{"formula": "Rb2KAlF6", "sg": "Fm-3m", "xc": "G0W0 with spin-orbit coupling", "calculated bandgap energy [eV]": 11.52}
{"formula": "monoclinic KMoO3(IO3)", "sg": "P2_1/c, No. 14", "xc": "DFT (r2SCAN)", "calculated bandgap energy [eV]": 3.38}
{"formula": "tetragonal HfSnO4", "sg": "I-4m2, No. 119", "xc": "DFT (PBEsol)", "calculated bandgap energy [eV]": 3.16}
{"formula": "orthorhombic YAl2GaN4", "sg": "Pmm2, No. 25", "xc": "hybrid DFT (HSE06)", "calculated bandgap energy [eV]": 3.02}
{"formula": "Eu2SI", "sg": "R-3m", "xc": "hybrid DFT (HSE06)", "calculated bandgap energy [eV]": 0.00}
{"formula": "rhombohedral KBa3CaB3N6", "sg": "R-3m, No. 166", "xc": "hybrid DFT (HSE06)", "calculated bandgap energy [eV]": 3.54}
{"formula": "RhCo3C", "sg": "Pm-3m", "case": "on the lattice of RhCo3N", "xc": "DFT (PBEsol)", "calculated bandgap energy [eV]": 0.00}
{"formula": "monoclinic Co3V(PO4)4", "sg": "Pm, No. 6", "xc": "hybrid DFT (HSE06)", "calculated bandgap energy [eV]": 1.42}
{"formula": "SrGeV2O8", "sg": "P-3", "xc": "DFT (r2SCAN)", "calculated bandgap energy [eV]": 3.62}
{"formula": "monoclinic Ti7In5", "sg": "C2/m, No. 12", "xc": "DFT (r2SCAN)", "calculated bandgap energy [eV]": 0.00}
{"formula": "orthorhombic YZr5Zn6", "sg": "Immm, No. 71", "case": "(0 0 1)-oriented surface, 14.1 Å film", "xc": "HISS", "calculated bandgap energy [eV]": 0.00}
{"formula": "trigonal PuMg2As2", "sg": "P-3m1, No. 164", "xc": "DFT (r2SCAN)", "calculated bandgap energy [eV]": 0.00}
{"formula": "monoclinic Zn3CdSTe3", "sg": "Cm, No. 8", "xc": "PBEsol+D3", "calculated bandgap energy [eV]": 1.21}
{"formula": "orthorhombic Cu2SnSe2Te", "sg": "Imm2, No. 44", "case": "on the lattice of Cu2SnS2Te", "xc": "HISS", "calculated bandgap energy [eV]": 1.11}
{"formula": "VMo2Se2Te4", "sg": "P3m1", "xc": "hybrid DFT (HSE06)", "calculated bandgap energy [eV]": 0.00}
{"formula": "cubic Na6TlBr8", "sg": "Fm-3m, No. 225", "xc": "hybrid DFT (HSE06)", "calculated bandgap energy [eV]": 0.45}
{"formula": "C16H16I2O14Zn2", "sg": "C2", "xc": "hybrid DFT (HSE06)", "calculated bandgap energy [eV]": 4.24}
{"formula": "orthorhombic CoAg5", "sg": "Cmmm, No. 65", "case": "on the lattice of PtAg5", "xc": "HSEsol", "calculated bandgap energy [eV]": 0.00}
{"formula": "monoclinic CeMnSe3", "sg": "P2_1/m, No. 11", "xc": "hybrid DFT (HSE06)", "calculated bandgap energy [eV]": 0.00}
{"formula": "orthorhombic TiVMo3", "sg": "Cmcm, No. 63", "xc": "DFT (r2SCAN)", "calculated bandgap energy [eV]": 0.00}
{"formula": "monoclinic InGaSe2I2", "sg": "Cm, No. 8", "case": "+1.5% biaxial strain in the (010) plane", "xc": "HSE06+D3(BJ)", "calculated bandgap energy [eV]": 2.03}
{"formula": "triclinic AmTeO5", "sg": "P-1, No. 2", "xc": "hybrid DFT (HSE06)", "calculated bandgap energy [eV]": 2.33}
{"formula": "monoclinic TlSr(CO3)2", "sg": "C2/c, No. 15", "xc": "hybrid DFT (HSE06)", "calculated bandgap energy [eV]": 0.00}
{"formula": "orthorhombic dicyanogen (C2N2)", "sg": "Pbca, No. 61", "case": "at 4 GPa", "xc": "RS-DDH", "calculated bandgap energy [eV]": 7.02}